Calculated properties

| formula | space group | case | method | remark | result |
|---|---|---|---|---|---|
| Sr2MnPt3Sn4 | P-4m2 | - | r2SCAN | - | main component V_zz of the EFG tensor at Sr 2.09 ×10²¹ V/m²; Sr quadrupolar asymmetry parameter η_Q 0.15; Sr NQCC (absolute value) 15.4 MHz; highest pure quadrupole resonance frequency of strontium 2.56 MHz; main component V_zz of the EFG tensor at Mn 0.29 ×10²¹ V/m²; Mn quadrupolar asymmetry parameter η_Q 0.00 |
| KRbIn2As2O | Cm | - | PBEsol | - | Voigt–Reuss–Hill shear modulus 17.23 GPa; E_VRH 42.79 GPa; highest Gamma-point phonon wavenumber of the calculated cell 562.9 cm^-1; ΔE_mix vs. C2/m Rb2In2As2O and C2/m K2In2As2O 1.249 meV atom⁻¹; Poisson's ratio from the Hill-averaged bulk and shear moduli 0.242; longitudinal acoustic velocity (polycrystalline average) 3.284 km s⁻¹ |
| Ba2BN2F | Pnma | V(B) defect | HSE06 | - | (3+/2+) defect level above the top of the valence band 0.02 eV; (3+/2+) defect level below the bottom of the conduction band 3.68 eV; (2+/+) defect level above the top of the valence band 1.22 eV; (2+/+) defect level below the bottom of the conduction band 2.47 eV; (+/0) defect level above the top of the valence band 2.49 eV; donor ionization energy (+/0) 1.20 eV |
| AuSn4(010) [Ccce]/BaZrN2(001) [P4/nmm] interface | - | - | r²SCAN+rVV10 | this method failed a lab check: work of separation | work per unit area to separate the interface into two free surfaces 0.757 J/m^2 |
| Cd4Zn4S7Se | P3m1 | - | DSH | - | calculated minimum vertical band gap 2.191 eV |
| Tb2O2Te(101) [I4/mmm]/BaO(100) [Fm-3m] interface | - | - | r²SCAN+rVV10 | - | work per unit area to separate the interface into two free surfaces 1.28 J/m^2; minimum atom–atom distance between film and substrate 2.22 Å; interface dipole Δ 0.916 eV |
| LaIrCuZn | R3m | - | r2SCAN | - | 3d orbital population per Cu atom (occupied states) 9.7; DOS-weighted average of E − E_F over occupied Cu 3d states -3.18 eV; 3d orbital population per Zn atom (occupied states) 9.9; DOS-weighted average of E − E_F over occupied Zn 3d states -7.30 eV |
| Na2AcPuTe4 | P2/m | - | r²SCAN+rVV10 shifted to the HSE06 gap | - | calculated onset energy in excess of the band gap E_g 0.32 eV; direct-transition absorption onset at α = 10 × 10⁴ cm⁻¹ 2.93 eV; absorption coefficient at 589 nm from direct transitions 1.3 per μm; theoretical maximum power conversion efficiency of a 0.5 μm thick solar cell from direct absorption 17.8 % |